r2SCAN meta-GGA gives Zr2GaGe (P21/m) an E_form of -0.9 eV atom⁻¹.
r²SCAN+rVV10 with HSE06 band edges gives S on P's site in AsP5 (Cm) (site 2a at 0.26 0 0.14, in the growth that favours it most) a ΔEf(q = +1) with the Fermi energy at the VBM of 0.98 eV, a ΔEf(q = 0) with the Fermi energy at the VBM of 1.03 eV and a ΔEf(q = -1) with the Fermi energy at the VBM of 1.56 eV.
dielectric-dependent PBE0 predicts that Ti0.6Sc0.4O1.8/4H-SiC (remark: a learned potential made the glass) has a calculated Eg of the dielectric of 4.948 eV.
LDA (VWN) predicts that inverse perovskite Er3InN has a density of electronic states g(E) within roughly 0.2 eV on either side of the Fermi level of 7.299 states/eV per atom, a spin polarization near EF of -95.14 % and a maximum site-projected spin moment of 2.514 Bohr magnetons.
PET-OMAD-S (machine-learned potential) predicts that monoclinic Y4SnWS2 (P2/m) has a bulk elastic modulus of 83 GPa.
r2SCAN meta-GGA predicts that amorphous Co90Zr10 (remark: a learned potential made the glass) has a volumetric mass density of 8.60 g/cc.
HSE06 with spin–orbit coupling gives electrons in Ba2ZnHfS5 (Cmc21) a Seebeck coefficient α for a doping density of 1e+18/cm³ at 900 K of -597 μV K⁻¹, a Seebeck coefficient α for a doping density of 1e+19/cm³ at 900 K of -399 μV K⁻¹, a Seebeck coefficient α for a doping density of 1e+20/cm³ at 900 K of -206 μV K⁻¹ and a Seebeck coefficient α for a doping density of 1e+21/cm³ at 900 K of -48 μV K⁻¹.
r2SCAN meta-GGA predicts that Ti3Fe8In (R3m) has a nearest-neighbour Fe–Fe distance of 2.41 angstrom, a minimum Ti–Fe interatomic distance of 2.81 angstrom and a minimum Fe–In interatomic distance of 2.85 angstrom.
AMSET without the carriers' screening of phonons (r²SCAN's bands fitted to HSE06's, with spin-orbit coupling) gives rhombohedral CaBi2Te4 (R-3m) a polar optical phonon (POP) fraction of intrinsic hole scattering at 600 K of 92 %, a ratio of the maximum p-type power factor along the best axis to the worst-axis power factor at the same carrier concentration (AMSET, 600 K) of 5.6, a p-type PF_max (AMSET, best axis, 600 K) of 4.4 μW/(cm K²), an electrical conductivity σ computed with AMSET for 10¹⁹ cm⁻³ hole doping at 600 K of 67 S/cm and a μp from AMSET at 600 K and 10¹⁹ holes/cm³ of 27 cm²/(V s).
r2SCAN meta-GGA predicts that orthorhombic TmCoGe2 (Cmcm) has an absorptive part of the interband relative permittivity at 0.5 eV of 41, an absorptive part of the interband relative permittivity at 0.75 eV of 28, an absorptive part of the interband relative permittivity at 1 eV of 19, an absorptive part of the interband relative permittivity at 1.25 eV of 16, an absorptive part of the interband relative permittivity at 1.5 eV of 16 and an absorptive part of the interband relative permittivity at 2 eV of 11.
r2SCAN meta-GGA predicts that ScRu3B (Pm-3m) has an E_form of -0.3 eV atom⁻¹.
When Ta5Si3 (I4/mcm) is measured, the formation enthalpy is -76 kcal/mol (298 K). revPBE+D3 gives α-pentatantalum trisilicide (I4/mcm) an E_form of -0.8 eV atom⁻¹.